Computed values

Q: What does r2SCAN+U give for CuNiO(SO4) [P-1]?
A: The conventional cell volume (Z = 2) is 187.5 Å³.

Task: estimate the SOGGA11 result for Nb4Au [I4/m].
Answer: volume of the unit cell 177.4 Å³, number of atoms in the cell 10 and volume per atom 17.74 Å³